DFT results

Q: What does hybrid DFT (HSE06) give for Al1 O6 Sc1 W1 (space group P-31c)?
A: The computed least direct gap is 4.41 eV, the computed band gap with spin-orbit coupling is 4.30 eV and the computed least direct gap with spin-orbit coupling is 4.32 eV.

Task: estimate the hybrid DFT (HSE06) result for MoSiC2 (space group P63mc).
Answer: computed least direct gap 0.98 eV

Q: What does hybrid DFT (HSE06) give for Cs2MnF4 (space group I4/mmm)?
A: The computed least direct gap is 5.27 eV.

Task: estimate the hybrid DFT (HSE06) result for As1 Ga1 S1 Zn1 (space group R3m).
Answer: computed least direct gap 1.92 eV

Q: What does hybrid DFT (HSE06) give for Mn1 O3 Tl1 (space group C2/c)?
A: The computed least direct gap is 1.38 eV and the computed band gap with spin-orbit coupling is 1.23 eV.

Task: estimate the hybrid DFT (HSE06) result for Ac1 Au4 Sn4 Y3 (space group P-43m).
Answer: computed least direct gap 0.27 eV

Q: What does hybrid DFT (HSE06) give for C2 Mg1 O6 Pb1 (space group R-3)?
A: The computed least direct gap is 5.98 eV.

Q: What does r2SCAN+rVV10 give for As1 Br2 Cs5 S4 (space group Amm2)?
A: The computed least direct gap is 2.56 eV.

Task: estimate the DFT (r2SCAN) result for BeAu2SiSe4 (space group I-4).
Answer: computed least direct gap 0.76 eV

Task: estimate the hybrid DFT (HSE06) result for rubidium hydroxide (RbOH) (space group Cmc2₁).
Answer: computed least direct gap 5.32 eV and computed band gap with spin-orbit coupling 5.32 eV

Q: What does hybrid DFT (HSE06) give for Ag2 H6 Rb2 Sr1 (space group R-3m)?
A: The computed least direct gap is 3.21 eV and the computed band gap with spin-orbit coupling is 2.79 eV.

Task: estimate the hybrid DFT (HSE06) result for C₉H₄CoN₂O₄ (space group P2₁/c).
Answer: computed least direct gap 4.21 eV